Simulation summary

At the vdW-DF-cx level, CsOH [Cmc2_1] shows a formation energy per atom of -1.38 eV/atom. Measurements on CsOH (Cmcm) find a formation enthalpy of -417.2 kJ/mol (298 K).